DFT results

r2SCAN shifted to the HSE06 gap predicts that ScNb3S6 (P6322) has a zero-frequency electronic refractive index of 3.50, an electronic dielectric constant of 12.3, an index of refraction n for 589 nm light of 4.60, a static electronic birefringence of 0.495, a birefringence value (Δn) at λ = 589 nm of 1.424 and a threshold energy for direct absorption of 1 per micrometer of 1.38 eV.
r2SCAN + spin-orbit coupling predicts that NiCu (Cm) has a MCA constant of 0.77 MJ/m³ and an E_MAE of 0.11 meV per magnetic atom.
r2SCAN+rVV10 predicts that Sn3AsSe2 (C2/c) has a Fermi-level density of states g(EF) in the presence of SOC of 0.37 per eV per atom.
DFT-r2SCAN gives the (100) SrCoZn2Ga surface (P4/mmm) (terminated by CoZnGa over SrZn and, on the other side, terminated by SrZn over CoZnGa) a mean surface energy γ of 1.12 J/m2 and an average isotropic surface stress (positive = tensile) of 1.7 N/m.
DFT-r2SCAN gives CaSn(AsO4)2 (C2/m) an energy above hull (E_hull) of 36 meV/atom, a cohesive energy per atom of 4.70 eV per atom, a crystallographic density Dx of 4.46 g/cm³ and a ΔHf (incl. SOC) of -1.879 eV per atom.
DFT-r2SCAN predicts that K4Hf5O12 (P-3m1) has an avg. Bader vol. (K) of 17.7 Å3, an avg. Bader vol. (Hf) of 10.5 Å3 and an avg. Bader vol. (O) of 14.8 Å3.
DFT-HSE06 predicts that a (100) film of SrMgAg (about 8 Å thick (on the ordered crystal's own axes), with Au for the outermost Ag) has a calculated band gap of 0.00 eV.
DFT-r2SCAN gives Ta6MnAl6 (R-3m) a shear elastic modulus of 115 GPa, a Young's modulus of 283 GPa, a Poisson's ratio σ of 0.23, a crystallographic density Dx of 10.5 g/cm³, a bulk modulus (K) of 173 GPa and a universal anisotropy index A^U of 0.05.